Pb5SnS3Se3 in Cm, #8 by PET-MAD-S 1.6 (machine-learned potential) -> unit cell volume (24 atoms) 667.8 Å³
La2SnTe in R-3m by r²SCAN+rVV10 -> unit-cell volume (hexagonal axes) 420.2 Å³, number of atoms in the cell 12
AlBNP in P-6m2 by PET-OMat-S+D3(BJ) (machine-learned potential) -> cell volume (4 atoms) 57.08 Å³
cobalt boride (CoB) in Pnma, #62 by rVV10 -> cell volume V (8 atoms) 62.64 Å³, volume per atom 7.830 Å³
Ca3BAsO3 in P63/mmc, #194 by DFT-LDA -> unit cell volume (16 atoms) 258.6 Å³, volume per atom 16.17 Å³
GaAl5P6 in P3m1 by DFT (PBEsol) -> unit cell volume (Z = 1) 245.0 Å³
FeNi5 in P4/mmm by optB88-vdW -> cell volume 65.64 Å³, number of formula units Z 1
intermetallic CaYAgZn in F-43m, #216 by r2SCAN meta-GGA -> unit cell volume (16 atoms) 378.8 Å³
lead tin zinc sulfide (PbSn2ZnS4) in Cm, #8 by r2SCAN meta-GGA -> volume of the conventional unit cell (Z = 2) 410.7 Å³
intermetallic GdRhPb in P-62m, #189 by r2SCAN meta-GGA -> volume of the unit cell 199.4 Å³, number of formula units Z 3, volume per atom 22.16 Å³
ordered In0.5Al0.5P in P3m1, #156 by GFN1-xTB (tight binding) -> unit-cell volume (4 atoms) 95.24 Å³
intermetallic CoCu in Pmm2, #25 by DFT (PBEsol) -> unit cell volume 65.10 Å³, number of formula units Z 3, volume per atom 10.85 Å³
Sn3TiTeSe7 in Cm, #8 by r²SCAN+D3(BJ) -> unit cell volume (24 atoms) 630.0 Å³
In4AlSbP4 in Imm2, #44 by DFT-LDA -> unit cell volume 511.1 Å³, number of formula units Z 2
Tl2Ag(CO3)2 in C2/m, #12 by r2SCAN meta-GGA -> volume of the conventional unit cell 343.0 Å³, number of atoms in the cell 22
intermetallic Co6Zn3SnPb2 in Immm, #71 by r2SCAN meta-GGA -> conventional cell volume 331.3 Å³, number of atoms in the cell 24
iridium silicide (Ir2Si) in P-62m, #189 by r2SCAN meta-GGA -> unit cell volume 125.1 Å³, number of formula units Z 3
WZn2Ag in P4/mmm by DFT (PBEsol) -> unit cell volume 58.94 Å³, number of atoms in the cell 4, volume per atom 14.73 Å³
Ba4C3F in Pm-3m, #221 by DFT-LDA -> unit cell volume (8 atoms) 180.9 Å³, volume per atom 22.61 Å³
Co4SiGe3 in Pm by PET-OMat-S (machine-learned potential) -> unit cell volume 103.2 Å³, number of atoms in the cell 8, volume per atom 12.90 Å³
CsKPtCl3Br3 in R3m, #160 by DFT (PBE) -> volume of the conventional unit cell (hexagonal axes, Z = 3) 898.4 Å³, volume per atom 33.27 Å³
intermetallic LaZn2 in P6/mmm, #191 by DFT-LDA -> unit cell volume (3 atoms) 63.44 Å³, volume per atom 21.15 Å³
W3CrFe8 in P3m1 by DFT (PBE) (remark: doubtful) -> volume of the conventional unit cell 143.5 Å³, number of atoms in the cell 12
Ti3VS6 in R-3 by MACE-MPA-0 (machine-learned potential) -> conventional cell volume (hexagonal axes, 30 atoms) 517.6 Å³
aluminum chloride (AlCl3) in C2/m, #12 by DFT-LDA -> unit cell volume 331.0 Å³, number of formula units Z 4
CSe2 in Cmce, #64 by HSE06+D3 (remark: doubtful: two programs disagree under rVV10) -> unit-cell volume 396.9 Å³, number of formula units Z 4, volume per atom 33.08 Å³
rhombohedral V2O3 by DFT (PBEsol) -> unit cell volume (hexagonal axes, Z = 6) 280.9 Å³
palladosilicide (Pd2Si) by DFT (PBEsol) -> unit cell volume (9 atoms) 124.8 Å³
hafnium zirconium titanium sulfide (HfZrTi2S8) in Amm2, #38 by DFT (PBE) -> volume of the conventional unit cell 469.1 Å³, number of formula units Z 2, volume per atom 19.55 Å³
tetragonal Cd3P2 by revPBE -> unit cell volume (Z = 8) 1007 Å³, volume per atom 25.17 Å³
Zn8S3O2SeTe2 in Pmm2, #25 by r2SCAN meta-GGA -> volume of the unit cell 316.3 Å³, number of atoms in the cell 16
strontium lanthanum platinum phosphide (SrLaPt2P2) in P63/mmc, #194 by r2SCAN meta-GGA -> cell volume V 259.3 Å³, number of atoms in the cell 12